Calculated properties

CaCdPF (P4/nmm) was studied in optB88-vdW, where its cell volume V equals 148.8 Å³ and its number of atoms in the cell equals 8.
Within HSE06, In2NiLaSi (Imm2, orthorhombic) is found to have a cell volume V of 212.5 Å³ and a number of atoms in the cell of 10.
Within PET-OMat-S (machine-learned potential), AlCo (C2/m, monoclinic) is found to have a cell volume V of 95.88 Å³ and a number of formula units Z of 4.
Within SOGGA11, V2TiSi2 (P4/mbm, tetragonal) is found to have a cell volume V (Z = 2) of 144.7 Å³ and a volume per atom of 14.47 Å³.
Within LDA, CsCl-type RbBr (Pm-3m) is found to have a cell volume V of 62.50 Å³, a number of formula units Z of 1 and a volume per atom of 31.25 Å³.
ScZrAl (I4mm) was studied in PET-OMat-S (machine-learned potential), where its cell volume V equals 125.7 Å³ and its number of formula units Z equals 2.
Within PBEsol, ZrW2VSi4 (C2/m) is found to have a cell volume V (16 atoms) of 242.6 Å³.
Within LDA, SrCsBr3 (Cm, monoclinic) is found to have a cell volume V (Z = 2) of 386.1 Å³.
carlinite (Tl2S) was studied in LDA, where its cell volume V (hexagonal axes) equals 2152 Å³, its number of atoms in the cell equals 81 and its volume per atom equals 26.57 Å³.
GaAl2Pt3Zr3 (Amm2, orthorhombic) was studied in PBEsol, where its cell volume V equals 312.9 Å³ and its number of formula units Z equals 2.
Sn2Mg2AsP3 (C2, monoclinic) was studied in r²SCANh, where its cell volume V equals 407.5 Å³ and its number of formula units Z equals 2.
CaSrF2 (R-3m) was studied in r²SCAN+rVV10, where its cell volume V (hexagonal axes) equals 264.2 Å³, its number of formula units Z equals 3 and its volume per atom equals 22.02 Å³.